| Crystal | Space group | Method | Result |
|---|---|---|---|
| Pd5Mg | Cmmm | DFT (r2SCAN) | unit-cell volume (12 atoms) 180.6 Å³ |
| In3N2As | I4/mmm | DFT (PBEsol) | unit-cell volume 194.4 Å³; number of atoms in the cell 12 |
| Au3Ni | P4/mmm | DFT (r2SCAN) | unit-cell volume (4 atoms) 62.88 Å³; volume per atom 15.72 Å³ |
| InAg3Mg2 | P-3m1 | MACE-MPA-0 (machine-learned potential) | unit-cell volume 113.8 Å³; number of formula units Z 1; volume per atom 18.96 Å³ |
| infinite-layer NiNdO2 | - | r2SCAN+U | unit-cell volume (Z = 1) 50.68 Å³ |
| aluminum thiophosphate (AlPS4) | P21/c | r2SCAN+rVV10 | unit-cell volume 583.2 Å³; number of atoms in the cell 24 |
| Mn2P2S3Te3 | Cm | rev-vdW-DF2 | unit-cell volume (20 atoms) 473.5 Å³ |
| In4Tl4ICl3Br4 | I4mm | DFT (LDA) | unit-cell volume 896.3 Å³; number of atoms in the cell 32; volume per atom 28.01 Å³ |
| Sn2Pd | Fm-3m | DFT (r2SCAN) | unit-cell volume (Z = 4) 272.2 Å³ |
| SnTiBa2O6 | Fm-3m | r2SCAN+SOC | unit-cell volume (Z = 4) 536.1 Å³ |
| CuSc2As | Pmmn | DFT (r2SCAN) | unit-cell volume 311.0 Å³; number of atoms in the cell 16 |
| Sr2Ni3 | Immm | PET-OMat-S (machine-learned potential) | unit-cell volume 205.3 Å³; number of formula units Z 2; volume per atom 20.53 Å³ |
| AlGaIn2P2As2 | P1 | DFT (PBE) | unit-cell volume 399.0 Å³; number of formula units Z 2 |
| NbCoS2 | P21/c | DFT (r2SCAN) | unit-cell volume (32 atoms) 496.6 Å³ |
| calcite-type aluminum orthoborate | - | MACE-MPA-0 (machine-learned potential) | unit-cell volume (hexagonal axes, Z = 6) 247.5 Å³ |
| Ru4Ta7Ba | P4/nmm | DFT (r2SCAN) | unit-cell volume 485.3 Å³; number of formula units Z 2 |
| Nb2Pd2Zn | I4/mmm | DFT (PBE) | unit-cell volume (Z = 2) 159.9 Å³; volume per atom 15.99 Å³ |
| alpha′-InAg3 | Pm-3m | DFT (PBEsol) | unit-cell volume 70.86 Å³; number of formula units Z 1 |
| AlZnON | P21/c | DFT (r2SCAN) | unit-cell volume (Z = 4) 183.4 Å³ |
| Pd3C | P6322 | TM | unit-cell volume 102.8 Å³; number of formula units Z 2 |
| ScAl4N5 | Imm2 | N12 | unit-cell volume 216.3 Å³; number of atoms in the cell 20 |
| sodium cuprate(III) (NaCuO2) | Cmcm | DFT (r2SCAN) | unit-cell volume 205.6 Å³; number of formula units Z 4 |
| MoNi | Pm-3m | DFT (r2SCAN) | unit-cell volume 26.24 Å³; number of atoms in the cell 2 |
| Os2IrTe6 | Pnma | DFT (r2SCAN) | unit-cell volume (Z = 4) 860.0 Å³; volume per atom 23.89 Å³ |